Calculated properties

Within r²SCAN+rVV10, BaCaAu₄Bi₂ [R3̄m] is found to have a width of the hyperbolic frequency range of 0.00 eV and an average interband ε₂ between 800 and 2500 nm of 38.
Within Boltzmann equation in r²SCAN+U, NaFePtO₄ [Pmc2₁] is found to have a proportion of κ_lat due to intermode phonon tunnelling at room temperature (Boltzmann transport, r²SCAN+U) of 2.95 % and a mode-averaged phonon linewidth normalized by frequency at room temperature in r2SCAN with a Hubbard U correction of 1.3 %.
Na2UO4 [Pccn] was studied in r2SCAN, where its r²SCAN bandgap excluding SOC equals 2.27 eV.
Within r²SCAN+rVV10, Ag₃NpCl₇ [Cm] is found to have an effective mass of electrons of 7.10 m₀.
Mo3WCr9 [R3m] was studied in r²SCAN+rVV10, where its formation energy equals 0.30 eV/atom.
Within r2SCAN, Mg8IrZn2 [Imm2] is found to have a DOS at E_F of 0.34 per eV per atom.
Within r²SCAN+rVV10, K₃Ac₃US₈ [R3̄m] is found to have an electric field gradient (EFG) V_zz at potassium nuclei of -1.02 ×10²¹ V/m², an electric field gradient asymmetry η at the potassium nucleus of 0.52, a magnitude of C_Q(K) of 1.49 MHz, a highest pure quadrupole resonance frequency of potassium of 0.777 MHz, an electric field gradient (EFG) V_zz at actinium nuclei of 21.0 ×10²¹ V/m² and an electric field gradient asymmetry η at the actinium nucleus of 0.33.
Zr₃Mg in contact with HfO₂ was studied in r2SCAN (remark: a learned potential made the glass; this method failed a lab check: effective work function on HfO₂), where its Φ_m,eff equals 3.393 eV.